First-principles data

| compound | symmetry | case | method | remark | result | measured |
|---|---|---|---|---|---|---|
| Pd6PtAu | P4/mmm | - | r²SCAN | - | local magnetic moment on Pt 0.50 μB; local magnetic moment on Au 0.05 μB | - |
| Cd2ZnTe2Se | Cmc21 | Zn vacancy, at the defect's most favorable μ limit | r2SCAN+rVV10 with HSE06 band edges | further charges may be stable | formation energy E_f of the defect with charge +3 for a Fermi level at the top of the valence band 2.02 eV; formation energy E_f of the defect with charge 0 for a Fermi level at the top of the valence band 1.60 eV; formation energy E_f of the defect with charge -1 for a Fermi level at the top of the valence band 1.99 eV; formation energy E_f of the defect with charge -2 for a Fermi level at the top of the valence band 2.71 eV | - |
| SrAg2SiSe3S | P1 | - | r2SCAN+rVV10 and r2SCAN | - | average energy of the polar longitudinal-optic modes 19 meV | - |
| OsO2 (110)–Ga (010) interface | - | - | r2SCAN+rVV10 | this method failed its lab check | work of separation 2.31 J m⁻²; adhesion work (no more than twice the surface energy of the metal) 2.31 J m⁻²; contact angle 42 deg | - |
| K2SrMgBi2 | P-4m2 | - | PBE0 | - | V/N 39.5 Å^3/atom | - |
| Nb5Ga13 | Cmmm | - | r²SCAN | - | C44 103 GPa; C55 140 GPa; C66 96.2 GPa | - |
| LiTa3O8 | P21/c | - | r²SCAN | - | shear modulus μ 70.8 GPa; Young modulus 178 GPa; transverse contraction ratio 0.25; calculated density 8.20 g/cc; bulk modulus B 120 GPa; universal anisotropic index 0.12 | - |
| ScHfRuAl | P4mm | - | r²SCAN | - | R(450 nm) 55 %; R(550 nm) 56 %; R(633 nm) 55 %; R(650 nm) 55 % | - |
| Na2Cr2PaS6 | C2/m | - | r²SCAN | - | N(E_F) 0.39 per eV per atom | - |
| Mg3Se2Te | Imm2 | - | HSE | - | enthalpy of formation -1.28 eV per atom | - |
| ZrCrB4 | Cmmm | - | r²SCAN | - | logarithmic volume derivative of the magnetic moment 2.75; bulk modulus B 245 GPa | - |
| MgHfIrAl | F-43m | - | r²SCAN | - | a 6.388 Å; calculated density 10.76 g/cc; mean distance to the closest neighbouring atom 2.766 Å; mean bond length at the Hf site for 8-fold coordination 2.766 Å | - |
| Lu8Si5C | I-4 | lattice parameters set to Sc8Si5C values | r²SCAN | - | softest optical mode frequency at q = 0 (negative if unstable) 60.13 cm⁻¹ | - |
| Ba2NiSi3 | P-62m | - | r²SCAN | - | room-temperature resistivity 53.0 uOhm cm | - |
| LiAgSO4 | I-4 | - | r²SCAN | - | E_above_hull 20 meV atom⁻¹; cohesive energy per atom 4.18 eV per atom; calculated density 3.60 g/cc | - |
| NaBS4O14 | P21/c | - | r2SCAN shifted to the HSE06 gap | - | refractive index extrapolated to infinite wavelength 1.52; ion-clamped dielectric constant 2.31; 589 nm refractive index 1.53; long-wavelength birefringence 0.016; double refraction for 589 nm light 0.016; Abbe's number 79 | - |
| CdCl2-type CoCl2 | - | - | r2SCAN+U+rVV10 | - | electron effective mass 16.00 m₀ | - |
| SrZnCo2F8 | P2/m | - | r2SCAN+U | has imaginary modes | frequency of the most unstable phonon mode -32 cm⁻¹; ω_max 529 cm⁻¹; highest long-wavelength LO phonon frequency ω_LO 529 cm⁻¹ | - |
| Hf2AlSi2 | Immm | - | LDA | - | average DOS within approximately ±0.2 eV of the Fermi level 0.408 states/eV per atom | - |
| KVPO4·H2O | Pmn21 | - | HSE | - | calculated smallest valence-to-conduction band separation at the same k-point 3.79 eV | - |
| Nb4W5 | I4/mmm | (100) surface, film thickness 9.6 Å | PBEsol+DMFT | - | largest long-lived d-shell local moment in the paramagnetic state 0.266 μB; maximum instantaneous local moment of a d shell 1.830 μB; m*/m_band 1.071 | - |
| Ca5Au4Ge | P4/mmm | - | r²SCAN | - | bare Drude plasma energy 5.66 eV; lowest of the three principal unscreened plasma energies 3.93 eV; lowest-energy plasmon 11.02 eV; plasmonic FOM (−Re ε/Im ε) at 633 nm 2.0; total solar absorptance of an opaque surface 29 %; luminous transmittance of a 10 nm thick film 59 % | - |
| cubic GaAs (110) on a tetragonal CdSiAs2 (110) substrate | - | - | r2SCAN+rVV10 | - | work of separation 1.55 J m⁻²; shortest interatomic distance across the interface 2.40 Å; dipole potential step across the interface 0.0839 eV | - |
| NiWO4 | P2/c | +0.75% biaxial strain in the (010) plane | GGA-PBEsol | not the ground state | softest optical mode frequency at q = 0 (negative if unstable) 96.31 cm⁻¹ | - |
| Li3Ni5O10 | P1 | - | r2SCAN+U | - | calculated smallest valence-to-conduction band separation at the same k-point 0.71 eV | - |
| ZrMoO4 | P21/c | - | r²SCAN | - | V/N 11.4 Å^3/atom | - |
| Ba2MgZnBi4 | I-4m2 | - | r2SCAN+rVV10 | - | interband ε_2 at 0.5 eV 7.6; interband ε_2 at 0.75 eV 6.6; interband ε_2 at 1 eV 3.6; interband ε_2 at 1.25 eV 2.9; interband ε_2 at 1.5 eV 3.0; interband ε_2 at 2 eV 6.1 | - |
| Cu2Ga2Se3Te | C2 | - | LDA | - | softest optical mode frequency at q = 0 (negative if unstable) 63.57 cm⁻¹ | - |
| Na2ZnGe | Cmcm | free carriers (electrons) | r2SCAN with spin–orbit coupling | The undoped crystal's own electrons and holes change the coefficient by 10 μV/K or more up to 10²⁰ per cm³ at 300 K, up to 10²⁰ at 600 K and up to 10²⁰ at 900 K, and the second set's often at heavier doping and lower temperature too. Those values hang on the overlap, and on giving electrons and holes the same relaxation time. r2SCAN can close a real gap. HSE06 gives these bands no gap | peak relaxation-time-normalized power factor at 300 K 7.9 ×10¹⁰ W/(m K² s); peak relaxation-time-normalized power factor at 600 K 23 ×10¹⁰ W/(m K² s); peak relaxation-time-normalized power factor at 900 K 37 ×10¹⁰ W/(m K² s) | - |
| Ca4S3Se | P4/mmm | under 0.5 GPa pressure | r²SCAN | without LO-TO splitting | maximum zone-center phonon frequency (no LO-TO splitting) 288 cm⁻¹ | - |
| β-In2S3 | - | - | r2SCAN shifted to the HSE06 gap | - | refractive index extrapolated to infinite wavelength 2.50; ion-clamped dielectric constant 6.26; 589 nm refractive index 2.70; long-wavelength birefringence 0.022; double refraction for 589 nm light 0.030; photon energy hν at the 1 per micron onset of direct absorption 2.52 eV | electronic permittivity 6.5; In2S3 (γ, P-3m1): refractive index 3.06 (300 K, As-doped) |
| SnWO4 | P21/c | - | r²SCAN | - | C46 5.0 GPa | - |